DFT results

BaGe$_{4}$Pd$_{2}$Si$_{2}$Sr (space group Amm2, no. 38)
functional: vdW-DF3-opt1
cell volume V: 405.1 Å³
number of formula units Z: 2

Ba$_{2}$CaMoO$_{6}$ (space group C2/m, no. 12)
functional: r²SCAN
cell volume V (20 atoms): 295.2 Å³

BiMoN$_{3}$ (space group Ama2, no. 40)
functional: BEEF-vdW
cell volume V: 321.2 Å³
number of formula units Z: 4

awaruite (FeNi$_{3}$)
functional: SevenNet-0 (machine-learned potential)
cell volume V: 44.16 Å³
number of formula units Z: 1

Mg4Te3O (space group P-43m)
functional: rVV10
cell volume V (Z = 1): 215.2 Å³

GaIn$_{2}$P$_{3}$ (space group Imm2, no. 44)
functional: PET-MAD-S 1.6 (machine-learned potential)
cell volume V: 285.3 Å³
number of formula units Z: 2

Ca15Eu(O2)16 (space group C2)
functional: r²SCAN
cell volume V (Z = 2): 1190 Å³

AlIS (space group C2/m, no. 12)
functional: rev-vdW-DF2
cell volume V (12 atoms): 353.8 Å³